Calculations on TiTa4As3P2 (space group P63/mmc) with r2SCAN yield a unit cell volume of 333.2 Å³ and a number of formula units Z of 2. With r2SCAN, we obtain for intermetallic Y2AgZn3Al4 (space group P-4m2) a unit cell volume (10 atoms) of 186.2 Å³.